DFT results

At the SevenNet-0 (machine-learned potential) level, LaAlO3 [I4/mcm] shows a cell volume V (Z = 4) of 222.7 Å³ and a volume per atom of 11.13 Å³.
According to r²SCAN, AuK2F [No. 166] has a cell volume V (hexagonal axes, 12 atoms) of 312.3 Å³.
At the DFT-LDA level, Ta2MoN3 [P-6m2] shows a cell volume V (6 atoms) of 61.05 Å³.
According to r²SCAN, AuO [No. 12] has a cell volume V of 127.5 Å³, a number of atoms in the cell of 8 and a volume per atom of 15.94 Å³.
At the r²SCAN level, Li4MgP2 [R-3m] shows a cell volume V (hexagonal axes) of 397.8 Å³, a number of atoms in the cell of 21 and a volume per atom of 18.94 Å³.
According to GGA-PBEsol, KYZr2O6 [Amm2] has a cell volume V of 279.4 Å³ and a number of atoms in the cell of 20.
At the DFT-LDA level, In4NAs2P [No. 160] shows a cell volume V (hexagonal axes, Z = 3) of 567.1 Å³ and a volume per atom of 23.63 Å³.
At the r²SCAN level, ordered GaP0.25As0.75 [No. 215] shows a cell volume V of 178.3 Å³, a number of atoms in the cell of 8 and a volume per atom of 22.29 Å³.
At the HSE level, Ga3IrLa [No. 107] shows a cell volume V (Z = 2) of 200.5 Å³.
According to r²SCAN, BeMgSiB5 [No. 14] has a cell volume V (Z = 4) of 306.6 Å³.
According to r²SCAN, La3B2N3 [No. 10] has a cell volume V (Z = 1) of 134.7 Å³.
According to r²SCAN, yttrium monoselenide [No. 194] has a cell volume V of 192.9 Å³ and a number of atoms in the cell of 8.